DFT results

* CsBa2SnS4Cl (I4/mcm, no. 140): r²SCAN+rVV10 vibrational entropy (50 K) 54.9 J/(mol K), vibrational entropy (100 K) 144.0 J/(mol K), vibrational entropy (200 K) 270.0 J/(mol K), vibrational entropy (298 K) 351.9 J/(mol K), vibrational entropy (600 K) 504.0 J/(mol K), vibrational entropy (1000 K) 618.3 J/(mol K)
* KGdPdO3 (C2/m, no. 12): r2SCAN vibrational entropy (50 K) 13.2 J/(mol K), vibrational entropy (100 K) 46.8 J/(mol K), vibrational entropy (200 K) 108.6 J/(mol K), vibrational entropy (298 K) 156.0 J/(mol K), vibrational entropy (600 K) 250.8 J/(mol K), vibrational entropy (1000 K) 325.2 J/(mol K)
* Sc2Se3 (P21/m): r²SCAN+rVV10 vibrational entropy (50 K) 16.5 J/(mol K), vibrational entropy (100 K) 56.0 J/(mol K), vibrational entropy (200 K) 122.5 J/(mol K), vibrational entropy (298 K) 167.5 J/(mol K), vibrational entropy (600 K) 252.0 J/(mol K), vibrational entropy (1000 K) 315.0 J/(mol K)
* Ba2La2O5 (Pnma): r2SCAN vibrational entropy (50 K) 37.8 J/(mol K), vibrational entropy (100 K) 101.7 J/(mol K), vibrational entropy (200 K) 208.8 J/(mol K), vibrational entropy (298 K) 285.3 J/(mol K), vibrational entropy (600 K) 432.9 J/(mol K), vibrational entropy (1000 K) 545.4 J/(mol K)
* CoAuS2 (R-3m, no. 166): r2SCAN vibrational entropy (50 K) 16.4 J/(mol K), vibrational entropy (100 K) 38.0 J/(mol K), vibrational entropy (200 K) 78.0 J/(mol K), vibrational entropy (298 K) 110.0 J/(mol K), vibrational entropy (600 K) 174.4 J/(mol K), vibrational entropy (1000 K) 224.0 J/(mol K)
* PdS2O6F2 (P-3, no. 147): r²SCAN+rVV10 vibrational entropy (50 K) 26 J/(mol K), vibrational entropy (100 K) 74 J/(mol K), vibrational entropy (200 K) 156 J/(mol K), vibrational entropy (298 K) 221 J/(mol K), vibrational entropy (600 K) 367 J/(mol K), vibrational entropy (1000 K) 495 J/(mol K)
* Ba2CaUO6 (P21/c, no. 14): r2SCAN vibrational entropy (50 K) 29 J/(mol K), vibrational entropy (100 K) 88 J/(mol K), vibrational entropy (200 K) 192 J/(mol K), vibrational entropy (298 K) 271 J/(mol K), vibrational entropy (600 K) 430 J/(mol K), vibrational entropy (1000 K) 554 J/(mol K)
* V3OF5 (C2/m, no. 12): r²SCAN+U vibrational entropy (50 K) 8.1 J/(mol K), vibrational entropy (100 K) 40.5 J/(mol K), vibrational entropy (200 K) 118.8 J/(mol K), vibrational entropy (298 K) 186.3 J/(mol K), vibrational entropy (600 K) 327.6 J/(mol K), vibrational entropy (1000 K) 438.3 J/(mol K)
* YZnPO (R-3m): r2SCAN vibrational entropy (50 K) 7.2 J/(mol K), vibrational entropy (100 K) 28.4 J/(mol K), vibrational entropy (200 K) 70.4 J/(mol K), vibrational entropy (298 K) 103.2 J/(mol K), vibrational entropy (600 K) 167.6 J/(mol K), vibrational entropy (1000 K) 217.6 J/(mol K)
* C12H26Cl2N2O2 (P-1, no. 2): r²SCAN+rVV10 vibrational entropy (50 K) 48 J/(mol K), vibrational entropy (100 K) 136 J/(mol K), vibrational entropy (200 K) 273 J/(mol K), vibrational entropy (298 K) 387 J/(mol K), vibrational entropy (600 K) 713 J/(mol K), vibrational entropy (1000 K) 1074 J/(mol K)
* Tl2HgSnSe4 (I-42m, no. 121): r²SCAN+rVV10 vibrational entropy (50 K) 109.6 J/(mol K), vibrational entropy (100 K) 208.8 J/(mol K), vibrational entropy (200 K) 332.8 J/(mol K), vibrational entropy (298 K) 409.6 J/(mol K), vibrational entropy (600 K) 547.2 J/(mol K), vibrational entropy (1000 K) 648.8 J/(mol K)
* LaFeSi2 (Cmcm): r2SCAN vibrational entropy (50 K) 8.0 J/(mol K), vibrational entropy (100 K) 32.4 J/(mol K), vibrational entropy (200 K) 79.2 J/(mol K), vibrational entropy (298 K) 113.6 J/(mol K), vibrational entropy (600 K) 179.6 J/(mol K), vibrational entropy (1000 K) 229.6 J/(mol K)
* AuGeS (Pmn21, no. 31): r2SCAN vibrational entropy (50 K) 15.6 J/(mol K), vibrational entropy (100 K) 41.4 J/(mol K), vibrational entropy (200 K) 81.9 J/(mol K), vibrational entropy (298 K) 109.5 J/(mol K), vibrational entropy (600 K) 160.2 J/(mol K), vibrational entropy (1000 K) 198.0 J/(mol K)
* Ge(SeO3)2 (P21/c, no. 14): r2SCAN vibrational entropy (50 K) 11.7 J/(mol K), vibrational entropy (100 K) 41.4 J/(mol K), vibrational entropy (200 K) 106.2 J/(mol K), vibrational entropy (298 K) 163.8 J/(mol K), vibrational entropy (600 K) 292.5 J/(mol K), vibrational entropy (1000 K) 400.5 J/(mol K)
* SrPdAsO6 (P312): r2SCAN vibrational entropy (50 K) 12.6 J/(mol K), vibrational entropy (100 K) 44.1 J/(mol K), vibrational entropy (200 K) 112.5 J/(mol K), vibrational entropy (298 K) 171.9 J/(mol K), vibrational entropy (600 K) 305.1 J/(mol K), vibrational entropy (1000 K) 414.0 J/(mol K)
* PdSb2F12 (P-1, no. 2): r²SCAN+rVV10 vibrational entropy (50 K) 46 J/(mol K), vibrational entropy (100 K) 125 J/(mol K), vibrational entropy (200 K) 267 J/(mol K), vibrational entropy (298 K) 380 J/(mol K), vibrational entropy (600 K) 610 J/(mol K), vibrational entropy (1000 K) 794 J/(mol K)
* Hg3(BO3)2 (R-3c, no. 167): r²SCAN+rVV10 vibrational entropy (50 K) 44 J/(mol K), vibrational entropy (100 K) 102 J/(mol K), vibrational entropy (200 K) 191 J/(mol K), vibrational entropy (298 K) 260 J/(mol K), vibrational entropy (600 K) 409 J/(mol K), vibrational entropy (1000 K) 536 J/(mol K)
* VWO4 (P-1, no. 2): r²SCAN+U vibrational entropy (50 K) 4.8 J/(mol K), vibrational entropy (100 K) 20.4 J/(mol K), vibrational entropy (200 K) 62.4 J/(mol K), vibrational entropy (298 K) 101.4 J/(mol K), vibrational entropy (600 K) 190.2 J/(mol K), vibrational entropy (1000 K) 262.2 J/(mol K)
* tantalite-(Mn) (MnTa2O6): r²SCAN+U vibrational entropy (50 K) 10.8 J/(mol K), vibrational entropy (100 K) 43.2 J/(mol K), vibrational entropy (200 K) 114.3 J/(mol K), vibrational entropy (298 K) 174.6 J/(mol K), vibrational entropy (600 K) 308.7 J/(mol K), vibrational entropy (1000 K) 416.7 J/(mol K)
* Sr3CaPtO6 (R-3c): r2SCAN vibrational entropy (50 K) 15 J/(mol K), vibrational entropy (100 K) 64 J/(mol K), vibrational entropy (200 K) 166 J/(mol K), vibrational entropy (298 K) 250 J/(mol K), vibrational entropy (600 K) 422 J/(mol K), vibrational entropy (1000 K) 558 J/(mol K)
* BaP4Te2 (Pnma, no. 62): r²SCAN+rVV10 vibrational entropy (50 K) 39.2 J/(mol K), vibrational entropy (100 K) 94.5 J/(mol K), vibrational entropy (200 K) 177.8 J/(mol K), vibrational entropy (298 K) 237.3 J/(mol K), vibrational entropy (600 K) 351.4 J/(mol K), vibrational entropy (1000 K) 438.9 J/(mol K)
* NiSi2 (Cmce, no. 64): r2SCAN vibrational entropy (50 K) 2.1 J/(mol K), vibrational entropy (100 K) 13.2 J/(mol K), vibrational entropy (200 K) 42.0 J/(mol K), vibrational entropy (298 K) 66.0 J/(mol K), vibrational entropy (600 K) 114.3 J/(mol K), vibrational entropy (1000 K) 151.8 J/(mol K) [measured: NiSi2 (Fm-3m): standard entropy 65.3 J/(mol K) (298 K)]
* AgBiSe3 (Cmcm): r²SCAN+rVV10 vibrational entropy (50 K) 53.0 J/(mol K), vibrational entropy (100 K) 114.5 J/(mol K), vibrational entropy (200 K) 192.5 J/(mol K), vibrational entropy (298 K) 240.5 J/(mol K), vibrational entropy (600 K) 326.5 J/(mol K), vibrational entropy (1000 K) 390.0 J/(mol K)
* HoCoSi2 (Cmcm, no. 63): r2SCAN vibrational entropy (50 K) 9.6 J/(mol K), vibrational entropy (100 K) 33.2 J/(mol K), vibrational entropy (200 K) 78.0 J/(mol K), vibrational entropy (298 K) 111.6 J/(mol K), vibrational entropy (600 K) 176.8 J/(mol K), vibrational entropy (1000 K) 226.8 J/(mol K)